First-principles data

Pd3Ag2AuO6 (P2/m) by DFT (LDA) -> conventional cell volume 156.4 Å³, number of atoms in the cell 12, volume per atom 13.03 Å³
trigonal ScGe₃As₅ (P3m1) by r²SCAN+rVV10 -> conventional cell volume (9 atoms) 209.5 Å³
monoclinic AlPO₄ (P2₁) by DFT (r2SCAN) -> conventional cell volume 183.8 Å³, number of formula units Z 2
monoclinic Ag₃In₄O₈ (P2/m) by DFT (r2SCAN) -> conventional cell volume (Z = 1) 232.2 Å³, volume per atom 15.48 Å³
AlBNAs (P-6m2) by DFT (LDA) -> conventional cell volume (4 atoms) 60.05 Å³
tetragonal Na₃Ba₄AgTe₄F₄ (P4̄2m) by r²SCAN+rVV10 -> conventional cell volume 421.0 Å³, number of atoms in the cell 16
La5Pt2 (C2/c) by DFT (r2SCAN) -> conventional cell volume (Z = 4) 885.6 Å³, volume per atom 31.63 Å³
tetragonal RbBi (P4/mmm) by vdW-DF-cx -> conventional cell volume 302.2 Å³, number of atoms in the cell 8